[r2SCAN meta-GGA] orthorhombic MgAg5Zn6 (Immm, #71): volume of the conventional unit cell = 377.0 Å³, number of formula units Z = 2
[PET-OMAD-S (machine-learned potential)] tetragonal LaZn4Ag2 (I4/mmm, #139): unit cell volume = 245.0 Å³, number of atoms in the cell = 14, volume per atom = 17.50 Å³
[optB88-vdW] AuCu3-type YSn3: unit cell volume (4 atoms) = 105.4 Å³
[PET-OMat-S (machine-learned potential)] cubic Cu2O (Pn-3m, #224): unit cell volume (Z = 2) = 78.57 Å³
[EAM (force field)] monoclinic Pd3Pt3Ag2 (C2/m, #12): cell volume = 239.4 Å³, number of atoms in the cell = 16, volume per atom = 14.96 Å³
[vdW-DF] rhombohedral Mg2AsH (R-3m, #166): cell volume V (hexagonal axes) = 278.5 Å³, number of atoms in the cell = 12, volume per atom = 23.21 Å³
[DFT (PBEsol)] orthorhombic MoW2Ge3Si3 (Amm2, #38): cell volume V = 507.5 Å³, number of formula units Z = 4
[r2SCAN meta-GGA] hexagonal SrBeGe (P63/mmc, #194): unit cell volume (Z = 2) = 132.1 Å³, volume per atom = 22.02 Å³
[DFT (PBEsol)] Ba3P2O2Se6 (P-3m1): volume of the unit cell = 347.5 Å³, number of formula units Z = 1, volume per atom = 26.73 Å³
[r2SCAN meta-GGA] NbMoB2 (Amm2): volume of the unit cell = 86.70 Å³, number of atoms in the cell = 8
[DFT (PBEsol)] trigonal BaSrPd2Ga2 (P-3m1, #164): unit cell volume = 148.4 Å³, number of formula units Z = 1
[r²SCAN+rVV10] orthorhombic RbLiAg2Cl4 (I222, #23): unit cell volume = 389.6 Å³, number of formula units Z = 2
[r2SCAN meta-GGA] trigonal BaSrCaMgSi2O8 (P3m1, #156): volume of the unit cell (Z = 1) = 178.5 Å³
[r2SCAN meta-GGA] monoclinic Mg31PtC48 (Cm, #8): unit cell volume (Z = 2) = 1741 Å³
[SevenNet-l3i5 (machine-learned potential)] tetragonal NiMo (P4/mmm, #123): unit cell volume = 26.33 Å³, number of formula units Z = 1
[r²SCAN+rVV10] AgMgI3 (P-31m): volume of the unit cell (10 atoms) = 336.1 Å³
[optB88-vdW] orthorhombic Ta2O5 (Cmmm, #65): volume of the conventional unit cell = 192.9 Å³, number of formula units Z = 2
[CHGNet 0.3.0 (machine-learned potential)] trigonal GeSi5C6 (P3m1, #156): unit-cell volume (Z = 1) = 129.0 Å³
[DFT (PBEsol)] orthorhombic Hf5C4N (Immm, #71): unit-cell volume = 241.6 Å³, number of atoms in the cell = 20
[DFT (PBE)] monoclinic CoPd2Mn (Cm, #8): unit-cell volume (8 atoms) = 112.7 Å³
[DFT (PBEsol)] half-Heusler TiIrSb: cell volume V (12 atoms) = 227.6 Å³
[MACE-MPA-0 (machine-learned potential)] SnGe3 (R3m): volume of the unit cell (hexagonal axes) = 314.2 Å³, number of formula units Z = 3
[r²SCAN+U+rVV10] monoclinic TlCoVCl6 (C2, #5): volume of the conventional unit cell = 473.9 Å³, number of atoms in the cell = 18
[r2SCAN meta-GGA] zircon TbVO4: volume of the unit cell (24 atoms) = 322.3 Å³
[r2SCAN meta-GGA] orthorhombic BaIn2 (Imma, #74): unit cell volume = 391.3 Å³, number of formula units Z = 4, volume per atom = 32.61 Å³
[MACE-MPA-0 (machine-learned potential)] PtSi (Pmmn): unit cell volume (4 atoms) = 57.80 Å³, volume per atom = 14.45 Å³
[r2SCAN meta-GGA] tetragonal LaAuZn2In (I-4m2, #119): unit-cell volume = 214.1 Å³, number of atoms in the cell = 10
[DFT (PBEsol)] K4InBr4Cl (I4/m): volume of the unit cell = 683.9 Å³, number of atoms in the cell = 20, volume per atom = 34.19 Å³
[rigid-ion Morse (force field)] monoclinic ordered Ge0.5Si0.5O2 (C2, #5): unit-cell volume = 423.0 Å³, number of atoms in the cell = 24
[PET-MAD-S 1.6 (machine-learned potential)] Nb6C3N (R3): conventional cell volume (hexagonal axes, 30 atoms) = 386.3 Å³, volume per atom = 12.88 Å³
[DFT (PBEsol)] rhombohedral KEuO2 (R-3m, #166): conventional cell volume (hexagonal axes) = 198.3 Å³, number of atoms in the cell = 12
[DFT-LDA] tetragonal TaTiWMo (P4mm, #99): volume of the unit cell = 62.16 Å³, number of formula units Z = 1, volume per atom = 15.54 Å³